First-principles data

With MACE-MPA-0 (machine-learned potential), we obtain for Ca3LaPd4 (P4/mmm) a unit cell volume of 182.5 Å³ and a number of formula units Z of 1.